Computed values

ScNi5 (Cmmm) | r2SCAN | net magnetization: 0.3 μB per atom
C26H36MnN2O14 (P-1) | r2SCAN+rVV10 | energy separation to the next valence band of the same spin: 0.23 eV | ΔE to VB top of opposite spin: 1.53 eV
CaPdAlGe (R3m) | r2SCAN | a: 4.283 angstrom | cell length c: 15.76 angstrom | ρ: 4.899 g/cm^3 | average nearest-neighbor distance: 2.664 angstrom | average bond length from Pd to its 6 closest atoms: 2.583 angstrom
FeCo5 (C2/m) | r2SCAN | local magnetic moment on Fe: 2.89 Bohr magnetons
diphosphorus pentoxide (C2221) | DD-RSH-CAM | computed Eg: 10.6 eV [expt.: P2O5 (amorphous): optical gap 8.6 eV (UV absorption edge)]
Zn2CoTeO6 (C2/c) | r2SCAN+U | bulk modulus: 154 GPa
Na2Sr6Rh (Fm-3m) | r2SCAN | bare Drude plasma energy: 2.62 eV | first (lowest) plasmon energy: 4.94 eV | photon-energy span of the clear window above the plasmon: 0.00 eV | −ε1/ε2 at 633 nm: 1.4 | solar absorptance of an opaque sample: 34 % | luminous transmittance T_lum for a 10 nm thin film: 64 %
Se-Ge glass (12 at.% Ge, balance Se) | r2SCAN+rVV10 (remark: a learned potential made the glass; this method failed its lab check; its conductivities tend to be low) | κAF at 100 K: 0.117 W/m·K | κAF at 150 K: 0.123 W/m·K | κAF at 200 K: 0.125 W/m·K | κAF at 250 K: 0.126 W/m·K | κAF at 400 K: 0.128 W/m·K | κAF at 500 K: 0.128 W/m·K